| Compound | Space group | System | Theory | Remark | Result |
|---|---|---|---|---|---|
| orthorhombic La4N4NiPd | #65 | - | rSCAN | doubtful: it includes the strain energy of another functional's geometry | energy of formation -1.3 eV per atom |
| L10 FeNi | #123 | shear strain of +2.4% between the [001] and [100] directions | HISS | doubtful: it relaxed to a cell whose proportions differ from the given one's by over 8% | lowest optical phonon at the zone centre (negative if imaginary) 240.5 cm⁻¹ |
| triclinic AgCu3F7 | #2 | - | r²SCAN | - | highest phonon frequency 527 cm-1; highest longitudinal phonon frequency at gamma 527 cm-1; mean phonon frequency 241 cm-1; Debye temperature of the mean phonon frequency 463 K; widest phonon gap 6 cm-1; zero point energy 44.9 meV/atom |
| LuMg(100)/VN(100) | - | - | r²SCAN+rVV10 | - | work of separation 2.67 J/m²; shortest distance across 2.17 Å; contact potential -0.441 eV |